Formula	Space group	System	Functional	Remark	Result
HfZrO4	Cmmm	-	SCAN0	-	computed smallest direct gap 6.424 eV
Mg2CoB6	Pbam	-	r2SCAN meta-GGA	-	electrons per atom (filled shells, Co 3d) 7.8; band centre from the Fermi level (filled shells, Co 3d) -2.48 eV; electrons per atom (filled shells, B 2p) 2.8; band centre from the Fermi level (filled shells, B 2p) -4.49 eV
MnFeIn2O6	Pmmn	-	r2SCAN+U	-	magnetic moment 0.00 μB/atom
a-N57.14Si42.86	-	Ca_Si center	HSE06 hybrid DFT	this method missed its lab check in oxides; a learned potential made the glass	standard deviation over sites of the vertical level above valence band (charge -1 to -2) 0.46 eV
InPS4	P-42c	-	r2SCAN+rVV10	-	electron density of states mass 0.88 m_e; effective density of conduction states at 300 K 2.1e+19 per cm³; distance to the next conduction band 0.61 eV; hole mass 2.5 m_e; hole density of states mass 2.0 m_e; effective density of valence states at 300 K 7.3e+19 per cm³
L12 Ni3Ge	Pm-3m	-	DFT (PBEsol)	-	density of states within about 0.2 eV of the Fermi level 0.589 states/eV per atom; mean Fermi velocity 1.440 10⁵ m/s
Rb2PrTmS4	P2/m	-	r2SCAN+rVV10	-	nearest neighbours (Tm–S) 2.73 Å; nearest neighbours (Pr–S) 2.86 Å; nearest neighbours (Rb–S) 3.27 Å
Cs2Ce(BO3)2	R-3m	-	r2SCAN meta-GGA	-	computed least direct gap 1.55 eV
alpha-bismuth oxide	-	Vac_Bi center, Wyckoff site 4e at 0.02, 0.18, 0.36, growth conditions giving the lowest defect formation energy	r2SCAN with HSE06 band edges	further charges may be stable	formation energy with Fermi level in mid gap 1.20 eV
Tl2TbTmS4	P2/m	-	r2SCAN+rVV10 shifted to the HSE06 gap	-	refractive index at long wavelengths 2.59; electronic permittivity 6.68; refractive index at 589 nm 2.76; birefringence at long wavelengths 0.084; birefringence at 589 nm 0.105; onset of direct absorption at 1 per μm 3.28 eV
Sc2ZrGa4	Immm	-	r2SCAN meta-GGA	-	elastic constant (C11) 97.5 GPa; elastic constant (C12) 75.4 GPa; elastic constant (C13) 68.5 GPa; elastic constant (C22) 201 GPa; elastic constant (C23) 42.3 GPa; elastic constant (C33) 205 GPa
Fe68Nb16B16 metallic glass (at.%)	-	-	r2SCAN meta-GGA	a learned potential made the glass	density 7.66 g/cm³